Calculated properties

double perovskite Sr₂MnUO₆ was studied in r2SCAN+U, where its calculated band gap equals 1.23 eV.
LaAlPb (space group I4₁md) (constrained to the LaAlGe lattice) was studied in vdW-DF2, where its calculated band gap equals 0.00 eV.